Calculated properties

DFT (r2SCAN) predicts that VFe6Si (space group P4/mmm) has an average Bader volume per V atom of 9.8 Å^3, an average Bader volume per Fe atom of 11.6 Å^3 and an average Bader volume per Si atom of 13.3 Å^3.
DFT (r2SCAN) gives Ca3Cu2O5 (space group #71) an average Bader volume per Ca atom of 11.3 Å^3, an average Bader volume per Cu atom of 11.1 Å^3 and an average Bader volume per O atom of 12.9 Å^3.
r2SCAN+rVV10 gives CsEr6CI12 (space group #148) an average Bader volume per Cs atom of 41.2 Å^3, an average Bader volume per Er atom of 16.8 Å^3, an average Bader volume per C atom of 21.2 Å^3 and an average Bader volume per I atom of 45.4 Å^3.
r2SCAN+rVV10 predicts that C13H13N3O4 (space group #4) has an average Bader volume per C atom of 9.8 Å^3, an average Bader volume per H atom of 4.8 Å^3, an average Bader volume per O atom of 16.9 Å^3 and an average Bader volume per N atom of 12.0 Å^3.
r2SCAN+rVV10 predicts that SrCaSe2 (space group #123) has an average Bader volume per Sr atom of 18.5 Å^3, an average Bader volume per Ca atom of 14.7 Å^3 and an average Bader volume per Se atom of 39.9 Å^3.
DFT (r2SCAN) gives CaMoO4 (space group #141) an average Bader volume per Ca atom of 11.8 Å^3, an average Bader volume per Mo atom of 10.9 Å^3 and an average Bader volume per O atom of 16.7 Å^3.
DFT (r2SCAN) predicts that Ba3WO6 (space group #225) has an average Bader volume per Ba atom of 24.4 Å^3, an average Bader volume per W atom of 8.4 Å^3 and an average Bader volume per O atom of 15.3 Å^3.
r2SCAN+rVV10 predicts that KLiSb2Se4 (space group #63) has an average Bader volume per K atom of 21.2 Å^3, an average Bader volume per Li atom of 3.5 Å^3, an average Bader volume per Sb atom of 22.6 Å^3 and an average Bader volume per Se atom of 34.8 Å^3.
DFT (r2SCAN) predicts that Ta3Cu3N (space group #227) has an average Bader volume per Ta atom of 14.5 Å^3, an average Bader volume per Cu atom of 13.2 Å^3 and an average Bader volume per N atom of 9.5 Å^3.
DFT (r2SCAN) gives Zr2S3 (space group #148) an average Bader volume per Zr atom of 13.3 Å^3 and an average Bader volume per S atom of 26.3 Å^3.
DFT (r2SCAN) predicts that Ce2YNi2Si2 (space group R-3m) has an average Bader volume per Ce atom of 20.7 Å^3, an average Bader volume per Y atom of 15.2 Å^3, an average Bader volume per Ni atom of 17.0 Å^3 and an average Bader volume per Si atom of 19.9 Å^3.
DFT (r2SCAN) gives Sr4Au9Al13 (space group #187) an average Bader volume per Sr atom of 18.4 Å^3, an average Bader volume per Au atom of 34.9 Å^3 and an average Bader volume per Al atom of 10.0 Å^3.
r2SCAN+rVV10 predicts that RbNaReBr6 (space group #163) has an average Bader volume per Rb atom of 29.4 Å^3, an average Bader volume per Na atom of 9.5 Å^3, an average Bader volume per Re atom of 15.0 Å^3 and an average Bader volume per Br atom of 40.8 Å^3.
DFT (r2SCAN) gives beta-Zn3(BO3)(PO4) an average Bader volume per Zn atom of 9.8 Å^3, an average Bader volume per B atom of 1.7 Å^3, an average Bader volume per P atom of 2.8 Å^3 and an average Bader volume per O atom of 14.2 Å^3.
DFT (r2SCAN) predicts that Nb3CuC (space group #63) has an average Bader volume per Nb atom of 14.8 Å^3, an average Bader volume per Cu atom of 16.7 Å^3 and an average Bader volume per C atom of 11.4 Å^3.
DFT (r2SCAN) gives Ti4HgGaN2 (space group #187) an average Bader volume per Ti atom of 9.9 Å^3, an average Bader volume per Hg atom of 24.2 Å^3, an average Bader volume per Ga atom of 21.2 Å^3 and an average Bader volume per N atom of 11.6 Å^3.
r2SCAN+rVV10 gives Ba6BiSb2At3 (space group C2/m) an average Bader volume per Ba atom of 31.8 Å^3, an average Bader volume per Bi atom of 62.4 Å^3, an average Bader volume per Sb atom of 60.6 Å^3 and an average Bader volume per At atom of 62.7 Å^3.
DFT (r2SCAN) gives Ca2Pt2In3Ga (space group #8) an average Bader volume per Ca atom of 14.1 Å^3, an average Bader volume per Pt atom of 27.5 Å^3, an average Bader volume per In atom of 24.0 Å^3 and an average Bader volume per Ga atom of 19.0 Å^3.
DFT (r2SCAN) gives Ag5Au6Sn (space group #71) an average Bader volume per Ag atom of 16.0 Å^3, an average Bader volume per Au atom of 19.5 Å^3 and an average Bader volume per Sn atom of 17.4 Å^3.
DFT (r2SCAN) predicts that HfCu4Ag (space group #216) has an average Bader volume per Hf atom of 13.7 Å^3, an average Bader volume per Cu atom of 12.7 Å^3 and an average Bader volume per Ag atom of 17.6 Å^3.
DFT (r2SCAN) predicts that Cs5BiMo4O16 (space group #15) has an average Bader volume per Cs atom of 34.0 Å^3, an average Bader volume per Bi atom of 18.8 Å^3, an average Bader volume per Mo atom of 11.4 Å^3 and an average Bader volume per O atom of 18.2 Å^3.
r2SCAN+rVV10 gives Al2Se2BrCl (space group #8) an average Bader volume per Al atom of 5.8 Å^3, an average Bader volume per Se atom of 38.4 Å^3, an average Bader volume per Br atom of 39.0 Å^3 and an average Bader volume per Cl atom of 35.1 Å^3.
DFT (r2SCAN) predicts that Pd6CuSe2 (space group #69) has an average Bader volume per Pd atom of 15.8 Å^3, an average Bader volume per Cu atom of 10.8 Å^3 and an average Bader volume per Se atom of 16.2 Å^3.
DFT (r2SCAN) gives rocksalt LiBr (space group #225) an average Bader volume per Li atom of 3.9 Å^3 and an average Bader volume per Br atom of 37.2 Å^3.